## monoclinic Ga2O3, Fe atom occupying a Ga lattice site (Fe(Ga)), most favourable growth environment for this defect, position 4i, (x, y, z) = (0.34, 0, 0.19)
r2SCAN with HSE06 band edges results
formation energy at the VBM for charge state 0: 0.33 eV
formation energy at the VBM for charge state -1: 4.33 eV